{"compound": "ZrBeSi", "space_group": "P-6m2", "method": "r2SCAN", "conventional cell volume [Å³]": 43.65, "number of formula units Z": 1, "volume per atom [Å³]": 14.55}
{"compound": "tetragonal Mg4TaAg5", "space_group": "P4/mmm", "method": "r2SCAN", "conventional cell volume [Å³]": 176.7, "number of formula units Z": 1}
{"compound": "hexagonal Rb2Zr3Pd9P7", "space_group": "P-6", "method": "r2SCAN+rVV10", "conventional cell volume (Z = 1) [Å³]": 355.1}
{"compound": "trigonal Bi3Sb2Te", "space_group": "P-3m1", "method": "PET-OMat-S (machine-learned potential)", "remark": "doubtful: it relaxed to a cell whose proportions differ from the given one's by over 8%", "conventional cell volume [Å³]": 197.4, "number of formula units Z": 1}
{"compound": "antiperovskite Fe4N", "method": "PBEsol", "conventional cell volume (Z = 1) [Å³]": 50.05, "volume per atom [Å³]": 10.01}
{"compound": "monoclinic TaNbW2", "space_group": "P2/m", "method": "PBE", "conventional cell volume [Å³]": 67.90, "number of formula units Z": 1, "volume per atom [Å³]": 16.98}
{"compound": "orthorhombic Nb2CSi", "space_group": "Imm2", "method": "HSE03", "conventional cell volume [Å³]": 104.1, "number of formula units Z": 2, "volume per atom [Å³]": 13.02}
{"compound": "In6N5P", "space_group": "Cm", "method": "PBEsol", "conventional cell volume (24 atoms) [Å³]": 405.2}